Calculated properties

Crystal	Symmetry	Theory	Result
Zn<sub>3</sub>AgRh<sub>2</sub>	P4/mmm	DFT (r2SCAN)	cell volume V (Z = 1) 84.00 Å³
Cs4Sn3PbI12	I4/m	DFT-PBE	cell volume V 1976 Å³; number of atoms in the cell 40
GaZr<sub>3</sub>HfSi	C2	DFT (r2SCAN)	cell volume V 236.2 Å³; number of atoms in the cell 12
SnMo	P6<sub>3</sub>mc	MACE-MPA-0 (machine-learned potential)	cell volume V 175.8 Å³; number of atoms in the cell 8; volume per atom 21.98 Å³
V<sub>8</sub>Sn<sub>2</sub>GdSbO<sub>28</sub>	P-1	DFT (r2SCAN)	cell volume V 696.8 Å³; number of formula units Z 1
MoRbO<sub>3</sub>F	P2	DFT (r2SCAN)	cell volume V (Z = 2) 206.6 Å³
beta-AlNi	-	DFT (LDA)	cell volume V 22.63 Å³; number of formula units Z 1
AlInAsSb	R3m	DFT-PBE	cell volume V (hexagonal axes) 358.1 Å³; number of formula units Z 3; volume per atom 29.85 Å³
HfTiC2	Cm	DFT (r2SCAN)	cell volume V 273.0 Å³; number of formula units Z 6; volume per atom 11.38 Å³
SnCa<sub>2</sub>O<sub>4</sub>	Pnma	DFT (r2SCAN)	cell volume V 435.1 Å³; number of atoms in the cell 28; volume per atom 15.54 Å³
γ-CuTi	-	SevenNet-l3i5 (machine-learned potential)	cell volume V 57.53 Å³; number of formula units Z 2
SnO<sub>2</sub>	Fd-3m	PET-MAD-S 1.6 (machine-learned potential)	cell volume V 681.5 Å³; number of atoms in the cell 24
ZrIr6Ge3Si3	P-6m2	DFT-PBE	cell volume V 203.2 Å³; number of formula units Z 1
As2Se3	P21/m	r²SCAN+rVV10	cell volume V 956.0 Å³; number of formula units Z 8
Fe<sub>3</sub>Pd	R-3m	DFT-PBEsol	cell volume V (hexagonal axes, Z = 3) 149.3 Å³
MgGeN<sub>2</sub>	P3m1	SevenNet-0 (machine-learned potential)	cell volume V 49.51 Å³; number of atoms in the cell 4; volume per atom 12.38 Å³
FeK<sub>4</sub>Te<sub>3</sub>	P2<sub>1</sub>/m	r²SCAN+rVV10	cell volume V 636.0 Å³; number of formula units Z 2
Cs<sub>2</sub>TeCl<sub>4</sub>I<sub>2</sub>	I4/mmm	hybrid DFT (HSE06)	cell volume V (Z = 2) 709.3 Å³
Al<sub>3</sub>PtLa<sub>2</sub>	R-3m	DFT (r2SCAN)	cell volume V (hexagonal axes) 381.1 Å³; number of atoms in the cell 18
W<sub>2</sub>BiEuO<sub>9</sub>	Pnma	PBE+D3	cell volume V 740.5 Å³; number of atoms in the cell 52
Cs3Tl7Bi4	C2/m	r²SCAN+rVV10	cell volume V (28 atoms) 1024 Å³; volume per atom 36.56 Å³
Ga<sub>3</sub>Ni<sub>8</sub>Ti	Immm	DFT (r2SCAN)	cell volume V 275.5 Å³; number of atoms in the cell 24
CsRh8Sb5	P4/mmm	DFT (r2SCAN)	cell volume V (14 atoms) 301.8 Å³
PtRh<sub>2</sub>W<sub>3</sub>	P4/mmm	HSE12s	cell volume V (6 atoms) 87.50 Å³
Pt<sub>3</sub>Co<sub>2</sub>Rh	P4/mmm	PET-OMat-S (machine-learned potential)	cell volume V 83.33 Å³; number of formula units Z 1
HgLa<sub>3</sub>N	Pm-3m	DFT (r2SCAN)	cell volume V 132.9 Å³; number of atoms in the cell 5
Rh<sub>2</sub>Lu Laves phase	-	HSEsol	cell volume V (24 atoms) 395.8 Å³
Au<sub>2</sub>PdLa	R3m	AM05	cell volume V (hexagonal axes, 12 atoms) 254.9 Å³; volume per atom 21.24 Å³
WN	P6<sub>3</sub>mc	MACE-MPA-0 (machine-learned potential)	cell volume V (Z = 2) 48.09 Å³; volume per atom 12.02 Å³
Ti<sub>4</sub>Se<sub>6</sub>TeS	P1	r²SCAN+D3(BJ)	cell volume V (12 atoms) 267.1 Å³; volume per atom 22.25 Å³
In<sub>2</sub>Si<sub>2</sub>O<sub>7</sub>	Fd-3m	DFT-PBE	cell volume V 867.7 Å³; number of atoms in the cell 88
Ta<sub>5</sub>N<sub>3</sub>	P-3c1	DFT (r2SCAN)	cell volume V (Z = 6) 607.2 Å³; volume per atom 12.65 Å³